First-principles data

[r2SCAN+U+rVV10] CsYCoBr6 (space group C2): occupation n_5p per Cs atom = 6.0, occupied Cs 5p band center relative to the valence band maximum = -6.65 eV, occupation n_4d per Y atom = 1.6, occupation n_3d per Co atom = 7.3, occupied Co 3d band center relative to the valence band maximum = -3.13 eV, occupation n_4p per Br atom = 5.5
[r2SCAN meta-GGA] Ca(OH)2 (space group P21/c): occupation n_2p per O atom = 5.2, occupied O 2p band center relative to the valence band maximum = -1.84 eV, occupation n_1s per H atom = 0.3, occupied H 1s band center relative to the valence band maximum = -4.76 eV
[r2SCAN+rVV10] La3RhNTe (space group P21/m): occupation n_5d per La atom = 1.8, occupied La 5d band center relative to the Fermi level = -2.65 eV, occupation n_4f per La atom = 0.2, occupied La 4f band center relative to the Fermi level = -2.24 eV, occupation n_4d per Rh atom = 8.4, occupied Rh 4d band center relative to the Fermi level = -2.42 eV
[r2SCAN meta-GGA] Sc4Pd15Sn (space group P4/mmm): occupation n_3d per Sc atom = 1.7, occupied Sc 3d band center relative to the Fermi level = -2.56 eV, occupation n_4d per Pd atom = 9.3, occupied Pd 4d band center relative to the Fermi level = -2.72 eV, occupation n_5s per Sn atom = 1.4, occupied Sn 5s band center relative to the Fermi level = -7.50 eV